Computed values

formula	space group	system	method	remark	result
KAlBiH	P3m1, no. 156	-	PET-OMat-S (machine-learned potential)	-	lowest optical phonon at the zone centre (negative if imaginary) 77.77 cm⁻¹
La2Pt4GaSn3	P-4m2, no. 115	-	DFT-r2SCAN	-	density 11.2 g/cm³
Rh2MnGa	Fm-3m	(111) surface, ending in half a plane of Mn over Rh	DFT-r2SCAN	-	surface energy 2.26 J/m²
Sc2ZrO	Cmmm	-	DFT-r2SCAN	metallic, and in good metals electrons carry most of the heat	bulk over shear modulus 1.58; longitudinal sound speed 6.09 km/s; transverse sound speed 3.57 km/s; mean sound speed 3.96 km/s; Debye temperature 451 K; minimum lattice thermal conductivity 1.1 W/(m K)
Cu2AuIn	Pmmn	-	DFT-r2SCAN	-	colour CIELAB (L*) 81; colour CIELAB (a*) 13; colour CIELAB (b*) 6; colour CIELAB (C*) 14
BeZnSi2P4	Aem2, no. 39	-	vdW-DF3-opt1	doubtful: it includes the strain energy of another functional's geometry	formation energy -0.32 eV per atom
ScZnIn	P63mc	neutral Zn interstitial, 36-atom cell	DFT-PBEsol	-	density of states within about 0.4 eV of the Fermi level 0.390 states/eV per atom
MgScCrS4	Imma, no. 74	-	PBEsol+DMFT	-	largest lasting moment of a d shell in the paramagnet 3.140 μB; largest instantaneous moment of a d shell 3.340 μB
Tl2BaO2	R-3m, no. 166	-	DFT-r2SCAN	-	volume 25.1 Å³ per atom
ScIn3O4Cl2Br2	Fmm2	-	r2SCAN+D3(BJ)	-	highest zone-centre vibration of the computed cell 625.6 cm⁻¹; energy of mixing from Sc2O2ClBr and In2O2ClBr in the Pmm2 structure 19.57 meV/atom
Lu2Ti2O7 (lutetium dititanate)	C2/m, no. 12	electron transport	HSE06 + SOC	The electrons are so heavy that they may hop rather than move in bands, which the calculation assumes	Seebeck coefficient at 900 K (doping 1e+18 per cm³) -871 μV/K; Seebeck coefficient at 900 K (doping 1e+19 per cm³) -673 μV/K; Seebeck coefficient at 900 K (doping 1e+20 per cm³) -474 μV/K; Seebeck coefficient at 900 K (doping 1e+21 per cm³) -275 μV/K
TiV2N (100) surface	P4/nmm, no. 129	top layer TiV2N, then TiV2N	DFT-r2SCAN	-	work function 3.71 eV
ZnAl2S4	Fd-3m	-	DFT-r2SCAN	-	calculated least direct gap 2.93 eV
Mg2PdO4	Cmmm, no. 65	absolute temperature 300 K	DFT-r2SCAN	-	frequency below which heat is carried in 100 nm grains (50%) 173 cm-1; frequency below which heat is carried in 100 nm grains (90%) 354 cm-1
CsKCeF6	P-31c	-	DFT-HSE06	-	calculated band gap 5.53 eV
CaAg2Ga3	C2/m, no. 12	-	DFT-r2SCAN	-	nearest neighbours (Ga–Ga) 2.59 Å; nearest neighbours (Ag–Ga) 2.68 Å; nearest neighbours (Ca–Ga) 3.07 Å
NdRh3C	Pm-3m, no. 221	-	DFT-r2SCAN	-	superconducting temperature at other mu star without 4f moments (0.10) 0.00 K; superconducting temperature at other mu star without 4f moments (0.16) 0.00 K
RaCaMgAs2	Cmc21, no. 36	-	DFT-HSE06	-	calculated least direct gap 1.41 eV; calculated band gap with spin-orbit coupling 1.22 eV; calculated least direct gap with spin-orbit coupling 1.41 eV
HfZr2Pd2Cu2As4	Pm, no. 6	-	DFT-r2SCAN	-	electrons per atom (filled shells, Hf 5d) 3.0; band centre from the Fermi level (filled shells, Hf 5d) -3.24 eV; electrons per atom (filled shells, Zr 4d) 3.1; band centre from the Fermi level (filled shells, Zr 4d) -2.96 eV; electrons per atom (filled shells, Pd 4d) 9.2; band centre from the Fermi level (filled shells, Pd 4d) -3.75 eV
film of P4mm BaTiO3(110) on Pna21 BiInO3(100)	-	-	r2SCAN+rVV10 with HSE06 band edges	-	valence offset (film less substrate) -0.425 eV; conduction offset (film less substrate) -0.979 eV
Y3ScO6	Cmc21, no. 36	Zr_Y, crystallographic site 8b, atomic coordinates (0.2, 0.39, 0.05)	DD-RSH-CAM	-	transition level above valence band (+1/0) 5.76 eV; transition level below conduction band (+1/0) 1.01 eV; transition level above valence band (0/-1) 6.33 eV
La5Sn3O	P63/mcm, no. 193	-	DFT-r2SCAN	-	shear modulus 34.7 GPa; Young's modulus 87.7 GPa; Poisson ratio 0.26; density 6.72 g/cm³; hydrostatic bulk modulus 60.7 GPa; universal anisotropy index 0.12
film of I41/amd ScVO4(100) on P42/mnm TiO2(110)	-	-	r2SCAN+rVV10 with HSE06 band edges	-	valence offset (film less substrate) -0.865 eV; conduction offset (film less substrate) -0.100 eV
Sr2Au2Bi (110) surface	Cmmm, no. 65	top layer Sr, then Au	r2SCAN+rVV10	-	surface energy 0.98 J/m²